When rhombohedral Al10O16Zn [R3m] is calculated with r2SCAN meta-GGA, the cell volume V (hexagonal axes) is 751.7 Å³, the number of atoms in the cell is 81 and the volume per atom is 9.280 Å³.